Calculated properties

Task: estimate the r2SCAN with HSE06 band edges result for the crystalline MoNb–a-HfO2 interface, interfacial oxygen 4.5 nm⁻² (remark: a learned potential made the glass; doubtful).
Answer: hole injection barrier 3.772 eV